Computed values

(110) BaCaZn surface (C2/m), 8.5 Å thick; PET-MAD-S 1.6 (machine-learned potential); surface energy σ 0.5 J/m²
Ba2Mg17 (R-3m); r2SCAN; temperature coefficient of resistance (TCR) at 300 K 0.37 % per K; 77 K resistivity 4.9 μΩ·cm; lowest 8 nm nanowire resistivity among the three axes at 300 K 50 μΩ·cm; current-weighted average electron MFP ⟨ℓ⟩ at 300 K 7.1 nm; Drude scattering time τ at 300 K 13 fs; electronic contribution to the thermal conductivity at 300 K (Wiedemann–Franz law) 22 W/mK